First-principles data

Q: What does LAK give for SrCaSi (F-43m)?
A: The net moment is 0.00 μB/formula unit.